* IrRh6In (P4/mmm): PBEsol cell volume V (8 atoms) 113.9 Å³
* K₃CaY₃Sc₆Ni₆Bi₈Se₃ (P3m1): r2SCAN+rVV10 cell volume V (Z = 1) 766.8 Å³
* Sc₂FeAl₄Ga₂ (I4/mmm): HSE06 cell volume V 308.7 Å³, number of atoms in the cell 18
* Ir₂Ga₂Si (P-3m1): r2SCAN cell volume V 75.90 Å³, number of atoms in the cell 5
* Rb₃NbO₄ (I-42m): HSE06 cell volume V (16 atoms) 393.8 Å³
* Cu₂SO₄ (Fddd): r2SCAN+U cell volume V 699.4 Å³, number of atoms in the cell 56, volume per atom 12.49 Å³
* KAcSn₂O₆ (Cm): r2SCAN cell volume V 271.2 Å³, number of atoms in the cell 20
* BaPbSe₂ (R-3m): r2SCAN+rVV10 cell volume V (hexagonal axes, Z = 3) 389.5 Å³, volume per atom 32.46 Å³